Calculated properties

Within DFT (PBEsol), As2CuU in P4/nmm is found to have a volume of the unit cell of 142.2 Å³ and a number of formula units Z of 2.
CLi in Immm was studied in PET-OMAD-S (machine-learned potential), where its volume of the unit cell (8 atoms) equals 91.11 Å³ and its volume per atom equals 11.39 Å³.
MoSSe in P-6m2 was studied in GFN1-xTB (tight binding) (remark: doubtful: it relaxed to a cell whose proportions differ from the given one's by over 8%), where its volume of the unit cell (Z = 2) equals 113.9 Å³.
pyrite palladium diselenide was studied in HISS, where its volume of the unit cell (Z = 4) equals 238.5 Å³.
Within DFT (PBEsol), yavapaiite-type BaO8P2Zr is found to have a volume of the unit cell (Z = 2) of 357.7 Å³.
ordered Si0.25Ge0.75 in P3m1 was studied in r2SCAN meta-GGA, where its volume of the unit cell equals 88.12 Å³ and its number of atoms in the cell equals 4.
Within DFT (PBEsol), InGa3Sb2As2 in Amm2 is found to have a volume of the unit cell of 431.4 Å³, a number of formula units Z of 2 and a volume per atom of 26.96 Å³.
cubic Cl6Cs2NaSb was studied in optB88-vdW, where its volume of the unit cell (40 atoms) equals 1263 Å³.
Within DFT (PBE), KO6ScTi2 in P4/mmm is found to have a volume of the unit cell of 115.3 Å³, a number of atoms in the cell of 10 and a volume per atom of 11.53 Å³.
Within r2SCAN meta-GGA, MnFe3Te4 in P-43m (remark: not the ground state; doubtful) is found to have a volume of the unit cell of 210.3 Å³ and a number of atoms in the cell of 8.
I2S14Se2 in P-1 was studied in r²SCAN+D4, where its volume of the unit cell (Z = 1) equals 541.4 Å³ and its volume per atom equals 30.08 Å³.
MgZnO2 in Cm was studied in PET-MAD-S 1.6 (machine-learned potential), where its volume of the unit cell (32 atoms) equals 377.7 Å³.
Within MACE-MPA-0 (machine-learned potential), Ca2MgPAs in Cmc21 is found to have a volume of the unit cell (20 atoms) of 489.7 Å³ and a volume per atom of 24.49 Å³.
CdSe in Fm-3m was studied in PET-MAD-S 1.6 (machine-learned potential), where its volume of the unit cell (8 atoms) equals 183.4 Å³ and its volume per atom equals 22.92 Å³.
Cd5S4Te in R3m was studied in PET-MAD-S 1.6 (machine-learned potential), where its volume of the unit cell (hexagonal axes) equals 812.8 Å³ and its number of formula units Z equals 3.
Within HSE06 hybrid DFT, Ni2PdPt in P4/mmm is found to have a volume of the unit cell of 54.22 Å³ and a number of atoms in the cell of 4.